First-principles data

- triclinic RbSnSe2S (space group P-1): r2SCAN+rVV10 occupied Se 4p band centre relative to the VBM -2.12 eV, sulfur 3p occupation number per atom 4.8, occupied S 3p band centre relative to the VBM -2.23 eV